First-principles data

BaIn2Te4 [P4/nbm]
functional: r²SCAN+rVV10
computed minimum direct band gap with spin-orbit coupling: 0.97 eV

SbPCl4F6 [P4/n]
functional: r²SCAN+rVV10
computed minimum direct band gap with spin-orbit coupling: 5.27 eV

TiTeSe4 [Imma, no. 74]
functional: r²SCAN+rVV10
computed minimum direct band gap with spin-orbit coupling: 0.22 eV

CsGaHfCl6 [P-31c]
functional: r²SCAN+rVV10
computed minimum direct band gap with spin-orbit coupling: 3.50 eV